Formula, Symmetry, Theory, Result
Bi₃InS₆, R3m, rev-vdW-DF2, "unit-cell volume (hexagonal axes, 30 atoms) 753.9 Å³"
MgCdSe₂, Pmn2₁, LDA, unit-cell volume 194.2 Å³; number of formula units Z 2
Cs₂AcPaS₄, P2/m, r2SCAN+rVV10, unit-cell volume 255.9 Å³; number of atoms in the cell 8; volume per atom 31.99 Å³
U₂N₃ (diuranium trinitride), P-3m1, PET-OMat-S (machine-learned potential), unit-cell volume 67.94 Å³; number of formula units Z 1
BaZn2AgGa, I4mm, AM05, unit-cell volume 219.4 Å³; number of atoms in the cell 10
CuInSn, P6₃mc, r2SCAN+rVV10, unit-cell volume 127.6 Å³; number of atoms in the cell 6
Ti4MoN4, I4/m, r2SCAN, unit-cell volume (Z = 2) 187.0 Å³
Ga₄PAsSb₂, I-42m, PBEsol, unit-cell volume 792.3 Å³; number of formula units Z 4; volume per atom 24.76 Å³
Y₆P₅, C2/m, r2SCAN, unit-cell volume (Z = 2) 539.4 Å³; volume per atom 24.52 Å³
HfSnO₄, Cmmm, PBEsol, unit-cell volume 148.4 Å³; number of formula units Z 2; volume per atom 12.36 Å³
In4PAs3, Cmmm, PBE, unit-cell volume 370.2 Å³; number of formula units Z 2
PdNiSi, P-62m, r2SCAN, unit-cell volume (9 atoms) 112.1 Å³